Computed values

- FeRu2O6 (P42/mnm): r2SCAN+U bulk modulus 231 GPa
- In3SiCN3 (Pm): PET-OMat-S (machine-learned potential) bulk modulus 134 GPa